{"compound": "TaLu₃O₇", "space_group": "C222₁", "method": "r2SCAN", "EFG Vzz (Ta) [×10²¹ V/m²]": 29.8, "ηQ(Ta)": 0.10, "absolute value of the nuclear quadrupole coupling constant of tantalum [MHz]": 2288, "maximum tantalum nuclear quadrupole resonance (NQR) frequency [MHz]": 490}
{"compound": "C₁₆H₄₈Si₈", "space_group": "P1̄", "method": "r2SCAN+rVV10", "n-type DOS effective mass [mₑ]": 10, "NC (300 K) [cm⁻³]": 8.2e+20, "ΔE to next CB [eV]": 0.24, "effective mass of a hole (m*h) [mₑ]": 12, "density-of-states mass md* for holes [mₑ]": 9.9, "effective density of states at the valence band edge at room temperature [cm⁻³]": 7.8e+20}
{"compound": "CuPt-ordered InAs₀.₅P₀.₅", "method": "r2SCAN with spin–orbit coupling", "remark": "The undoped crystal's own electrons and holes change the coefficient by 10 μV/K or more up to 10¹⁸ per cm³ at 600 K and up to 10¹⁹ at 900 K, and the second set's often at heavier doping and lower temperature too. Those values, of which some even have their sign reversed, hang on the gap, and on giving electrons and holes the same relaxation time. r2SCAN usually makes a gap too narrow. HSE06 gives these bands a gap of 0.74 eV", "undoped electrical conductivity over relaxation time along the a axis at room temperature [×10¹⁸ per Ω m s]": 0.00012, "undoped electrical conductivity over relaxation time along the a axis at 600 K [×10¹⁸ per Ω m s]": 0.033, "undoped electrical conductivity over relaxation time along the a axis at 900 K [×10¹⁸ per Ω m s]": 0.26, "undoped electrical conductivity over relaxation time along the c axis at room temperature [×10¹⁸ per Ω m s]": 0.00010, "undoped electrical conductivity over relaxation time along the c axis at 600 K [×10¹⁸ per Ω m s]": 0.028, "undoped electrical conductivity over relaxation time along the c axis at 900 K [×10¹⁸ per Ω m s]": 0.23}
{"compound": "PdTeSe", "space_group": "Pmn21", "method": "r2SCAN", "cell volume per atom [Å³ per atom]": 23.4}
{"compound": "SrSn2Cl6·5H2O", "space_group": "C2/c", "system": "O on Cl's site, site 8f at 0.14 0.17 0.96, in equilibrium with the phases into which the crystal would decompose", "method": "r2SCAN+rVV10 with HSE06 band edges", "defect formation energy at mid-gap [eV]": 0.87}
{"compound": "Be₂AgNaCl₆", "space_group": "C2/c", "method": "r2SCAN", "hole effective mass at 18 degrees from the direction perpendicular to the bc plane [mₑ]": 5.4, "hole effective mass along [010] [mₑ]": 20, "m* of holes at 18° from the c-axis [mₑ]": 42}
{"compound": "OsLi₂CsCl₈", "space_group": "P1̄", "method": "r2SCAN+rVV10", "energy above the hull (EAH) [meV per atom]": 81, "atomization energy per atom [eV per atom]": 3.35, "mass density [g cm⁻³]": 3.39, "ΔEf with SOC [eV per atom]": -1.427}
{"compound": "SnSr₂Se₃", "space_group": "Immm", "method": "r2SCAN+rVV10", "dE_g/dP [meV/GPa]": -35.4, "calculated volume deformation potential of the band gap aV [eV]": 1.74, "calculated rate of change of the minimum vertical gap with the natural logarithm of volume [eV]": 1.18, "B [GPa]": 49.2}
{"compound": "Ir₂USi₂", "space_group": "I4/mmm", "system": "Sr-on-U substitution (Sr_U), 1 in 6", "method": "PBEsol", "a [angstrom]": 4.019, "c [angstrom]": 9.985, "⟨dNN⟩ (dopant site, 16-fold coordination) [angstrom]": 3.163, "relative variation of the volume per atom [%]": 1.295}
{"compound": "ZrHfSr₂O₆", "space_group": "Fm3̄m", "method": "r2SCAN", "closest Hf–O contact distance [angstrom]": 2.06, "closest Zr–O contact distance [angstrom]": 2.07, "closest Sr–O contact distance [angstrom]": 2.92}
{"compound": "Sn₃Rb₆Cl₁₄", "space_group": "P3", "method": "r2SCAN+rVV10", "number of electrons in occupied 4p states per Rb atom": 6.0, "occupied Rb 4p band centre relative to the VBM [eV]": -9.70, "number of electrons in occupied 5s states per Sn atom": 1.6, "occupied Sn 5s band centre relative to the VBM [eV]": -5.31, "number of electrons in occupied 5p states per Sn atom": 1.5, "number of electrons in occupied 3p states per Cl atom": 5.6}
{"compound": "CsB₅O₈ (cesium pentaborate)", "space_group": "P2₁/c", "method": "r2SCAN", "energy above the hull (EAH) [meV per atom]": 0.0, "atomization energy per atom [eV per atom]": 6.47, "mass density [g cm⁻³]": 2.98}